{"compound": "monoclinic Tl3Pb2UTe6", "space_group": "C2/m", "method": "r²SCAN+rVV10", "U–Te nearest-neighbor distance [Å]": 3.00, "Pb–Te nearest-neighbor distance [Å]": 3.23, "Tl–Te nearest-neighbor distance [Å]": 3.36}
{"compound": "MgAu5Te", "space_group": "P4/mmm", "method": "r2SCAN", "first-neighbor distance r(Au–Au) [Å]": 2.88, "Mg–Au nearest-neighbor distance [Å]": 2.88, "Au–Te nearest-neighbor distance [Å]": 2.97}